DFT results

| crystal | space group | theory | result |
|---|---|---|---|
| tetragonal Sr2HfPbO6 | P4/mmm, No. 123 | MACE-MPA-0 (machine-learned potential) | unit cell volume (Z = 1) 148.9 Å³ |
| tetragonal Rb2TeCl2Br4 | I4/m, No. 87 | GGA-PBEsol | unit cell volume (Z = 2) 590.1 Å³; volume per atom 32.79 Å³ |
| tetragonal BaGe2P2 | P42mc, No. 105 | GGA-PBE | unit cell volume (Z = 4) 510.2 Å³ |
| hexagonal CuCo5 | P-62m, No. 189 | HISS | unit cell volume 76.51 Å³; number of atoms in the cell 6; volume per atom 12.75 Å³ |
| BeZnS2 | R-3m | GGA-PBE | unit cell volume (hexagonal axes, 12 atoms) 173.5 Å³ |
| orthorhombic Cd4Co | Ibam, No. 72 | GGA-PBEsol | unit cell volume 381.1 Å³; number of atoms in the cell 20; volume per atom 19.05 Å³ |
| trigonal SrMgPd2Si2 | P-3m1, No. 164 | SevenNet-0 (machine-learned potential) | unit cell volume (6 atoms) 118.5 Å³ |
| monoclinic RuPSe | P21/c, No. 14 | r²SCAN | unit cell volume 196.9 Å³; number of atoms in the cell 12 |
| orthorhombic Ba6Ag2Zn | Fmmm, No. 69 | r²SCAN | unit cell volume (36 atoms) 1576 Å³ |
| hexagonal CaPdAs | P63/mmc, No. 194 | r²SCAN | unit cell volume 128.3 Å³; number of formula units Z 2 |
| RuCu7 | Fm-3m | PET-OMat-S (machine-learned potential) | unit cell volume 390.9 Å³; number of formula units Z 4 |
| hexagonal Sc3Pb | P63/mmc, No. 194 | HISS | unit cell volume (8 atoms) 189.1 Å³ |
| AlAsO4 | I-4 | r²SCAN | unit cell volume 196.6 Å³; number of atoms in the cell 12 |
| In2SiBr6 | Fm-3m | optB86b-vdW | unit cell volume 1025 Å³; number of formula units Z 4; volume per atom 28.46 Å³ |
| monoclinic TiSn3S4Te4 | C2/m, No. 12 | MACE-MPA-0 (machine-learned potential) | unit cell volume (Z = 2) 683.1 Å³; volume per atom 28.46 Å³ |
| spinel cadmium indium oxide | Fd-3m, No. 227 | GGA-PBE | unit cell volume (Z = 8) 808.6 Å³ |
| monoclinic Ba6GaI5 | C2/m, No. 12 | r²SCAN+rVV10 | unit cell volume 1026 Å³; number of formula units Z 2 |
| body-centered cubic elemental sodium | - | rVV10 | unit cell volume (2 atoms) 69.47 Å³ |
| orthorhombic Ti2ZrTaGe4Si4 | C222, No. 21 | r²SCAN | unit cell volume 374.6 Å³; number of formula units Z 2 |
| monoclinic Ge3Si5 | Pm, No. 6 | r²SCAN | unit cell volume 168.6 Å³; number of formula units Z 1; volume per atom 21.07 Å³ |
| triclinic Ca2Si3GeO10 | P-1, No. 2 | r²SCAN+rVV10 | unit cell volume 165.3 Å³; number of formula units Z 1; volume per atom 10.33 Å³ |
| monoclinic Sn2Zn4SSe5 | Cm, No. 8 | r²SCAN | unit cell volume 614.6 Å³; number of atoms in the cell 24 |
| KH3Se2O6 | Pbcn | optB86b-vdW | unit cell volume 621.1 Å³; number of formula units Z 4 |
| orthorhombic MoNiAl | Imma, No. 74 | PET-OMat-S (machine-learned potential) | unit cell volume (Z = 4) 158.0 Å³; volume per atom 13.17 Å³ |